Calculated properties

| Crystal | Space group | Case | Functional | Result |
|---|---|---|---|---|
| trigonal Zr3Br2Cl4 | P3m1 | - | r²SCAN+rVV10 | energy above hull 16 meV/atom; cohesive energy 4.76 eV/atom; density 4.59 g/cm³ |
| tetragonal Sr2Al7Ge | P4mm | - | DFT-r2SCAN | density 3.30 g/cm³ |
| tetragonal Ti2CrIr2AuAl2 | P-4m2 | - | DFT-r2SCAN | unscreened plasma energy of free electrons 3.08 eV; least unscreened plasma energy over polarisations 3.00 eV; lowest plasmon 18.84 eV; sunlight absorbed by an opaque piece 48 %; daylight through a 10 nm film 21 %; width of hyperbolic range 0.00 eV |
| monoclinic MnGeO3 | C2/c | at 300 K | r²SCAN+U | lattice thermal conductivity (a) 5.0 W/(m K); lattice thermal conductivity (b) 4.5 W/(m K); lattice thermal conductivity (c) 6.5 W/(m K) |
| MgAg3Sn | Cmcm | 119Sn Mössbauer spectrum | DFT-r2SCAN | isomer shift against CaSnO3 or SnO2 (Sn) 2.03 mm/s; quadrupole splitting (Sn) -0.59 mm/s; field gradient Vzz (Sn) 7.15 ×10²¹ V/m²; field gradient's asymmetry (Sn) 0.04 |
| orthorhombic ZrSnO4 | Cmmm | - | DFT-r2SCAN | electron density of states mass 0.41 m_e; effective density of conduction states at 300 K 6.5e+18 per cm³; distance to the next conduction band 2.07 eV; hole mass 1.8 m_e; hole density of states mass 1.8 m_e; effective density of valence states at 300 K 5.9e+19 per cm³ |
| monoclinic SOCl2 | P2_1/m | at 4 GPa | r²SCAN+D3(BJ) | theoretical smallest direct gap 3.635 eV |
| hexagonal ZnAl5 | P6_3/mmc | - | DFT-PBEsol | formation energy 0.0 eV/atom |
| rhombohedral CaCu4P2 | R-3m | - | DFT-r2SCAN | shear modulus 35.7 GPa; Young's modulus 96.0 GPa; Poisson ratio 0.34; density 5.74 g/cm³; hydrostatic bulk modulus 99.6 GPa; universal anisotropy index 4.8 |
| Ca4PtO6 | R-3c | at 300 K | DFT-r2SCAN | frequency below which heat is carried (50%) 75 cm-1; frequency below which heat is carried (90%) 246 cm-1 |
| Cs3CuHf2Te10 | P-1 | - | r²SCAN+rVV10 | electron effective mass 2.10 m_e |
| tetragonal FeIr2Pt | I-4m2 | - | DFT-r2SCAN | absorption of a small sphere in water (400 to 700 nm) 7.4 μm²/μm³; absorption of a small sphere in water (700 to 1350 nm) 2.8 μm²/μm³ |